Computed values

Within DFT-r2SCAN, LiBaAlAs2 in C2/m is found to have an average electron effective mass of 0.37 m_e.
Within DFT-r2SCAN, the Ir-Cu-Zn compound IrCu3Zn in P21/m is found to have a nearest-neighbour Cu–Zn distance of 2.53 angstrom, a smallest copper–copper separation d_min of 2.54 angstrom and a nearest-neighbour Ir–Zn distance of 2.54 angstrom.
Within r2SCAN+rVV10, AgGeSiTe4 in C2/m is found to have a crystallographic density Dx of 5.56 g cm⁻³, a decomposition energy (negative if stable) of 9 meV per atom, a cohesive energy of 3.22 eV/atom and an electronic density of states at the Fermi level N(EF) of 0.07 per eV per atom.
Within DFT-r2SCAN, scandium zirconium telluride (ScZr4Te8) in R-3m is found to have a volume per atom of 29.9 Å3/atom.
the Mg-Fe-Rh-Ga compound MgFeRh4Ga2 in P4/mmm was studied in DFT-r2SCAN, where its magnetic polarization J equals 0.48 T and its spin polarisation at the Fermi level equals -6 %.
Within PET-MAD-S 1.6 (machine-learned potential), Hg7Se2Te5 in R3m (remark: without LO-TO splitting) is found to have a highest Γ-point phonon frequency of 160 cm-1.
BaBi2O6 in Fddd was studied in r2SCAN + SOC, where its intrinsic Seebeck coefficient along the a axis at 900 K equals -860 uV/K, its intrinsic Seebeck coefficient along the b axis at 900 K equals -812 uV/K and its intrinsic Seebeck coefficient along the c axis at 900 K equals -832 uV/K.
Ba2Ru3O9(OH) in P212121 was studied in DFT-r2SCAN, where its me* (DOS) equals 3.4 m_e, its conduction band effective density of states Nc at room temperature equals 1.6e+20 per cm³, its energy of the next same-spin conduction band above the lowest conduction band equals 0.00 eV, its energy separation to the opposite-spin conduction band minimum equals 0.21 eV, its hole mass equals 11 m_e and its hole DOS mass mdh equals 9.9 m_e.